{"formula": "Ga₄In₃Mg₂", "sg": "P1̄", "xc": "r2SCAN meta-GGA", "cell volume [Å³]": 194.1, "number of atoms in the cell": 9}
{"formula": "GaNiTlF₆", "sg": "P312", "xc": "GGA-PBEsol", "unit cell volume (9 atoms) [Å³]": 142.5}
{"formula": "Be₂HgS₂Se", "sg": "R3m", "xc": "r2SCAN meta-GGA", "cell volume (hexagonal axes) [Å³]": 335.7, "number of formula units Z": 3, "volume per atom [Å³]": 18.65}
{"formula": "GaLiGe", "sg": "P6₃mc", "xc": "GGA-PBE", "unit cell volume (6 atoms) [Å³]": 106.3}